DFT results

r2SCAN+rVV10 predicts that a SiO₂ (100) [P4₁2₁2]/cubic Fe (110) stack (remark: an idealized interface; this method failed its lab check) has a reciprocal of the frozen-ion interface capacitance per unit area of -1.6 m²/F and a clamped-ion EOT penalty of -0.6 Å.

optB86b-vdW gives Nb1 S3 Sb1 (Pnma, orthorhombic) a magnetic moment per atom of 0.00 μB/atom.

r2SCAN with HSE06 band edges gives Mg on Na's site in NaBa3TaO6 (R-3c) (remark: further charges may be stable) a zero-phonon line (ZPL) for hole capture at q = 0 of 4.57 eV.

hybrid DFT (HSE06) predicts that the Zn_Si defect in amorphous SiN (atomic ratio Si:N = 42.9:57.1) (remark: this method missed its lab check in oxides; a learned potential made the glass) has a SD of vertical charge transition level from E_VBM across defect sites (q: -1 → -2) of 0.38 eV.

DFT (r2SCAN) gives Ni1 Sn6 Sr2 (Amm2, orthorhombic) an electric field gradient Vzz at Ni of -3.64 ×10²¹ V/m², a quadrupole asymmetry parameter for nickel of 0.33, an absolute value of the nuclear quadrupole coupling constant of nickel of 14.3 MHz and a highest NQR transition frequency for Ni of 7.26 MHz.

r2SCAN+rVV10 predicts that Ba2 Bi1 In1 P1 (P2₁/m, monoclinic) has a barium 5d density of states at the Fermi energy per eV per barium atom of 0.48, an indium 5s density of states at the Fermi energy per eV per indium atom of 0.16, an indium 5p density of states at the Fermi energy per eV per indium atom of 0.57, a bismuth 6s density of states at the Fermi energy per eV per bismuth atom of 0.038, a bismuth 6p density of states at the Fermi energy per eV per bismuth atom of 0.40 and a phosphorus 3p density of states at the Fermi energy per eV per phosphorus atom of 0.25.

DFT (r2SCAN) predicts that Ag3 Ga1 Sr1 (I4mm, tetragonal) has a bulk modulus of 62 GPa.

HSE06 with spin-orbit coupling predicts that β-Mg₂Si (on the r2SCAN structure) has a computed minimum direct band gap of 2.53 eV. In the lab, Mg2Si (Fm-3m) shows a smallest direct gap of 2.17 eV.

r2SCAN+rVV10 gives Cl9 Cs3 Ge2 Sr1 (P3̄m1, trigonal) an effective hole mass parallel to the ab plane of 0.50 m_0 and a m*h,∥c of 0.58 m_0.

DFT (r2SCAN) gives Ba3 Mg2 Sn9 (Immm, orthorhombic) a CIE L* of 81, a CIELAB red-green coordinate a* of 1, a b* coordinate in CIELAB colour space of 0.00 and a C*ab of 1.

DFT (r2SCAN) gives the (010) surface of Co3Ni8 (C2/m) (ending in Co3Ni8 over Co3Ni8) a perpendicular relaxation of the outermost nickel atoms away from the slab's central plane of -0.05 Å and a perpendicular relaxation of the outermost cobalt atoms away from the slab's central plane of -0.01 Å.

r2SCAN+U gives Gd1 O8 P2 V1 (C2, monoclinic) (at 600 K) a single-grain lattice thermal conductivity κl (a axis, 100 nm grain) of 1.5 W m⁻¹ K⁻¹, a κL ∥ b (within one 100 nm grain) of 2.2 W m⁻¹ K⁻¹ and a c-axis lattice thermal conductivity of a single 100 nm grain of 1.5 W m⁻¹ K⁻¹.

r2SCAN+rVV10 gives amorphous Si₀.₇₉Ti₀.₁₃Al₀.₀₈O₁.₉₆ (remark: a learned potential made the glass) an optical dielectric constant of 2.34 and an εs of 4.45.

r2SCAN+rVV10 shifted to the HSE06 gap gives In2 Li2 Se3 Te1 (C2, monoclinic) a refractive index nc at 589 nm of 2.61, a RI at 589 nm (along b) of 2.63 and a n(589 nm) for E ⊥ bc of 2.64.

DFT (r2SCAN) predicts that Al1 Pd5 Si1 (P4/mmm, tetragonal) has a temperature coefficient of resistance (TCR) at 300 K of 0.36 % per K, a volume resistivity at 77 K of 2.2 μΩ-cm, a lowest 8 nm nanowire resistivity among the three axes at 300 K of 23 μΩ-cm, an electronic mean free path λ at T = 300 K weighted by contribution to the current of 14 nm, a transport relaxation time τtr (Drude model, 300 K) of 15 fs and a κe (Wiedemann–Franz, 300 K) of 63 W m⁻¹ K⁻¹.

r2SCAN+SOC gives C₃₀H₃₀N₆O₄ (P1̄, triclinic) a spin-orbit-induced spin splitting in the valence band of 0.00 meV, a linear-in-k valence-band spin-splitting parameter of 0.00 eV Å, a SOC-induced conduction-band spin splitting of 0.00 meV and a CB spin-splitting coefficient α of 0.00 eV Å.